ordered In0.5Al0.5Se (P-1) was studied in DFT-PBEsol, where its bulk modulus equals 22 GPa.

Within r2SCAN+U, Ni2Ge3O8 (P21/c) is found to have a bulk modulus of 120 GPa.

CdAg2ZrS4 (I-4) was studied in PET-OMat-S (machine-learned potential), where its bulk modulus equals 52 GPa.

Within PET-OMAD-S (machine-learned potential), LiIrIn2 (Fm-3m) is found to have a bulk modulus of 110 GPa.

Within DFT-r2SCAN, Rb2NiAs2 (Cmcm) is found to have a bulk modulus of 22 GPa.

Within r2SCAN+rVV10, Sc2(SeO3)2(SeO4) (P21/c) is found to have a bulk modulus of 51 GPa.

Within r2SCAN+U, MnVF4 (Cmmm) is found to have a bulk modulus of 99 GPa.

Within DFT-r2SCAN, Ca3Rh4Ga4 (I-43m) is found to have a bulk modulus of 101 GPa.

ordered Cd0.5Zn0.5Te0.25Se0.75 (C2) was studied in r2SCAN+rVV10, where its bulk modulus equals 57 GPa.

Pd6ZnBi (P4/mmm) was studied in DFT-r2SCAN, where its bulk modulus equals 156 GPa.

MgHgSe2 (Pmn21) was studied in DFT-r2SCAN, where its bulk modulus equals 49 GPa.

Pa2ZnAl3 (P63/mmc) was studied in DFT-r2SCAN, where its bulk modulus equals 97 GPa.

Within r2SCAN+rVV10, Pr6RuBr10 (P-1) is found to have a bulk modulus of 19 GPa.

Measurements on K (Im-3m) find a bulk modulus of 3.2 GPa (bcc, 298 K). elemental potassium (K) (Im-3m) was studied in vdW-DF3-opt2, where its bulk modulus equals 4 GPa.

Within r2SCAN+rVV10, BaPtBi2 (Cmmm) is found to have a bulk modulus of 55 GPa.

Within DFT-r2SCAN, In2Se2S (R3m) is found to have a bulk modulus of 26 GPa.

Within DFT-r2SCAN, BaPt6P2 (Pa-3) is found to have a bulk modulus of 177 GPa.

Within PET-OMAD-S (machine-learned potential), Hg3STe2 (Imm2) is found to have a bulk modulus of 45 GPa.

Y2ZnTiO6 (P2_1/c) was studied in DFT-r2SCAN, where its bulk modulus equals 185 GPa.

NiTi6N7 (R-3) was studied in DFT-r2SCAN, where its bulk modulus equals 282 GPa.

Cu4TiS4 (I-42m) was studied in DFT-r2SCAN, where its bulk modulus equals 84 GPa.

Al3O3N (R-3m) was studied in DFT-r2SCAN, where its bulk modulus equals 234 GPa.

KAgO (I4/mmm) was studied in DFT-r2SCAN, where its bulk modulus equals 33 GPa.

Within SevenNet-0 (machine-learned potential), NiPtGe4 (P2/m) ((1+1) SL) is found to have a bulk modulus of 109 GPa.

Y2CoS (Cmcm) was studied in DFT-r2SCAN, where its bulk modulus equals 81 GPa.

ordered Hf0.5Zr0.5In (P4/mmm) was studied in DFT-r2SCAN, where its bulk modulus equals 103 GPa.

Within DFT-r2SCAN, Li5Ca9(BO3)7F2 (P1) is found to have a bulk modulus of 89 GPa.

Within DFT-PBEsol, Cu2PbSeS2 (Cc) is found to have a bulk modulus of 67 GPa.

Within DFT-r2SCAN, Cu2Si (Cmmm) is found to have a bulk modulus of 155 GPa.

Within DFT-r2SCAN, Ca3Rh3Zn (Cmcm) is found to have a bulk modulus of 70 GPa.

Zr3Ru2RhGa3 (P-62m) was studied in DFT-r2SCAN, where its bulk modulus equals 164 GPa.

Within DFT-r2SCAN, MoRhIr2 (Ama2) is found to have a bulk modulus of 343 GPa.